Crystal, Symmetry, Method, Result
Pb₂BO₃Br, No. 150, r²SCAN, conventional cell volume (Z = 1) 146.3 Å³; volume per atom 20.90 Å³
Na₂In₂SiS₆, No. 9, r2SCAN+D4, cell volume (Z = 4) 1091 Å³; volume per atom 24.79 Å³